Simulation summary

PET-OMat-S (machine-learned potential) run on Ta2Mo3 [R-3m] finished: V/N = 16.7 Å³/atom
r²SCAN+rVV10 run on RbH2I2Br [Cm] finished: V/N = 32.5 Å³/atom